{"compound": "monoclinic K₂ScInO₄", "space_group": "No. 10", "method": "DFT-r2SCAN", "formation energy [eV atom⁻¹]": -2.4}
{"compound": "C12H8N2O6U", "space_group": "Cc", "method": "r2SCAN+rVV10", "stiffness coefficient c44 [GPa]": 6.9, "stiffness coefficient c55 [GPa]": 11.4, "stiffness coefficient c66 [GPa]": 4.9, "stiffness coefficient c15 [GPa]": -6.5, "stiffness coefficient c25 [GPa]": 1.6, "stiffness coefficient c35 [GPa]": -9.8}
{"compound": "tetragonal ordered PbSe₀.₅Te₀.₅", "space_group": "No. 129", "system": "(001) biaxial strain, ε = +2.4%", "method": "DFT (LDA)", "min. optical phonon freq. at Γ (imag. as negative) [cm-1]": -47.22}
{"compound": "tetragonal La₁₄InSn", "space_group": "No. 123", "system": "neutral La monovacancy (V_La) (site 1 of 5), 32 atoms/cell", "method": "r2SCAN+SOC", "density of states within about 0.4 eV of the Fermi energy [states/eV per atom]": 1.363}
{"compound": "monoclinic Co₂Ag₂Cu", "space_group": "No. 12", "system": "(001) surface plane, 16.6 Å thick layer", "method": "PBEsol+DMFT", "largest persistent d-electron local moment in the paramagnet [Bohr magnetons]": 1.361, "largest equal-time local magnetic moment of any d shell [Bohr magnetons]": 1.765, "mass enhancement m*/m": 3.721}
{"compound": "monoclinic CsIn₂TiBr₆", "space_group": "No. 8", "method": "r2SCAN+U+rVV10", "hole mass along the b-axis [m_0]": 0.18, "effective mass of holes at 4° to the bc-plane normal [m_0]": 0.52, "hole effective mass at 4° from the c axis [m_0]": 1.8}
{"compound": "tetragonal ordered AlSb₀.₅P₀.₅", "space_group": "No. 122", "method": "r2SCAN+rVV10", "modulus of rigidity (G) [GPa]": 40.7, "Young modulus [GPa]": 103, "Poisson ratio (ν)": 0.26, "theoretical density [g/cm^3]": 3.52, "B [GPa]": 72.5, "elastic anisotropy (universal index)": 0.50}
{"compound": "orthorhombic Cr₂VS₄", "space_group": "No. 55", "method": "DFT-r2SCAN", "average volume per atom [A^3/atom]": 17}
{"compound": "orthorhombic SrCa₂SnH₂", "space_group": "No. 63", "method": "DFT-r2SCAN", "CBM effective mass [m_0]": 0.31}
{"compound": "orthorhombic Lu₂NiO₄", "space_group": "No. 62", "method": "r2SCAN+U", "remark": "the magnetic order is undecided", "magnetic moment per atom [μB per atom]": 0.3}
{"compound": "α-lead(II) oxide", "system": "C substituting for O (C_O)", "method": "r2SCAN+rVV10 with HSE06 band edges", "remark": "further charges may be stable", "Ec − ε(4+/3+) [eV]": 1.86, "ε(3+/2+) − Ev [eV]": 0.76, "Ec − ε(3+/2+) [eV]": 1.14, "ε(2+/−) − Ev [eV]": 1.18, "Ec − ε(2+/−) [eV]": 0.71}
{"compound": "monoclinic KMgSbTe₃", "space_group": "No. 11", "method": "r2SCAN+rVV10", "density-of-states mass of conduction electrons [m_0]": 0.41, "electron effective density of states (Nc) at room temperature [cm^-3]": 6.5e+18, "energy of the next conduction band above the lowest one [eV]": 0.43, "effective mass of holes [m_0]": 0.64, "valence-band density-of-states effective mass [m_0]": 1.9, "Nv at room temperature [cm^-3]": 6.5e+19}